compound & symmetry & theory & result \\
\hline
monoclinic CaMnF6 & C2/m & r2SCAN meta-GGA & volume of the conventional unit cell 242.4 Å³; number of atoms in the cell 16; volume per atom 15.15 Å³ \\
monoclinic NbPtS4 & P2/m & r2SCAN+D3(BJ) & unit cell volume 118.4 Å³; number of formula units Z 1 \\
tetragonal Ni2Pt3 & I4/mmm & r2SCAN meta-GGA & volume of the unit cell (Z = 2) 135.7 Å³ \\
orthorhombic Th2TcN3 & Immm & r2SCAN meta-GGA & unit cell volume 179.0 Å³; number of atoms in the cell 12; volume per atom 14.92 Å³ \\
Na2InSn & P63/mmc & MACE-MPA-0 (machine-learned potential) & volume of the unit cell (Z = 2) 235.7 Å³ \\
rhombohedral Cs2Sc5Th3As4Te6 & R-3m & r2SCAN meta-GGA & unit cell volume (hexagonal axes) 1770 Å³; number of atoms in the cell 60; volume per atom 29.50 Å³ \\
trigonal VTi2SiC4 & P3m1 & PET-OMat-S (machine-learned potential) & conventional cell volume 96.95 Å³; number of formula units Z 1 \\
Sb4S2SeTe3 & Imm2 & r2SCAN meta-GGA & unit cell volume (20 atoms) 586.1 Å³ \\